r2SCAN meta-GGA run on Ca4Pt4Ge3 (C2/c) finished: unit cell volume (Z = 4) = 902.0 Å³, volume per atom = 20.50 Å³
DFT (PBEsol) run on Ca₂TiNbO₆ (P4/mmm, No. 123) finished: volume of the conventional unit cell = 120.1 Å³, number of atoms in the cell = 10
PET-OMat-S (machine-learned potential) run on chalcopyrite AgInSe₂ (I-42d, No. 122) finished: cell volume V = 463.6 Å³, number of atoms in the cell = 16
r2SCAN meta-GGA run on MgPt₅Ag₂ (I4/mmm, No. 139) finished: unit-cell volume (16 atoms) = 250.9 Å³
r²SCAN+U run on MnSO3·H2O (Ama2) finished: cell volume (Z = 4) = 367.7 Å³
r2SCAN meta-GGA run on Ta₃C₂Si (P6₃/mmc, No. 194) finished: cell volume V = 153.5 Å³, number of atoms in the cell = 12
DFT (PBEsol) run on Be₃HgZn₃Se₇ (R3m, No. 160) finished: unit cell volume (hexagonal axes) = 874.6 Å³, number of formula units Z = 3
r²SCAN+U+rVV10 run on SrNi₄O₈ (R-3m, No. 166) finished: cell volume V (hexagonal axes) = 493.0 Å³, number of formula units Z = 3
MACE-MPA-0 (machine-learned potential) run on Li₂Mg₂TlGaO₆ (C2, No. 5) finished: unit cell volume (24 atoms) = 247.0 Å³, volume per atom = 10.29 Å³
SevenNet-0 (machine-learned potential) run on diamond cubic Si finished: unit cell volume = 163.1 Å³, number of atoms in the cell = 8
DFT (PBEsol) run on Sc₅SiS₄ (I4/m, No. 87) finished: unit cell volume = 352.1 Å³, number of atoms in the cell = 20
r²SCAN+rVV10 run on Pd₅Se₈ (F-43m, No. 216) finished: unit cell volume (Z = 4) = 1131 Å³, volume per atom = 21.75 Å³
PET-MAD-S 1.6 (machine-learned potential) run on Li2CdSnBr6 (R3) finished: cell volume (hexagonal axes, Z = 3) = 825.7 Å³
DFT (PBEsol) run on SrZn₂In (F-43m, No. 216) finished: volume of the conventional unit cell (Z = 4) = 355.2 Å³, volume per atom = 22.20 Å³
DFT (PBE) run on SnCdSSe (R3m, No. 160) finished: conventional cell volume (hexagonal axes) = 294.5 Å³, number of formula units Z = 3
r2SCAN meta-GGA run on SrAg₂TiS₄ (I-42m, No. 121) finished: cell volume (Z = 2) = 366.6 Å³
r2SCAN meta-GGA run on YCu₆O₈Cl (Fm-3m, No. 225) finished: unit-cell volume = 772.5 Å³, number of atoms in the cell = 64
DFT (PBEsol) run on Cu2AgZn (Pm) finished: volume of the conventional unit cell = 53.00 Å³, number of atoms in the cell = 4
r2SCAN meta-GGA run on La3GaN (Imma) finished: volume of the conventional unit cell (20 atoms) = 519.4 Å³
PET-OMat-S (machine-learned potential) run on Pd₅Sn (Cmme, No. 67) finished: cell volume V (24 atoms) = 384.9 Å³, volume per atom = 16.04 Å³
r2SCAN meta-GGA run on HfTiSi2 (Amm2) finished: conventional cell volume = 127.3 Å³, number of formula units Z = 2
r²SCAN+U run on MnPoO3 (Pbca) finished: unit-cell volume (Z = 16) = 1135 Å³
PET-OMAD-S+D3(BJ) (machine-learned potential) run on Mg2CaZnO4 (Pmm2) finished: cell volume V = 81.98 Å³, number of formula units Z = 1
r2SCAN meta-GGA run on Cr₃Pd₂ (C2/m, No. 12) finished: unit cell volume (Z = 2) = 144.4 Å³